Computed values

1. amorphous 44La2O3-31Ta2O5-25Al2O3 (mol%): r2SCAN+rVV10 (remark: a learned potential made the glass) mass density 6.43 g/cm³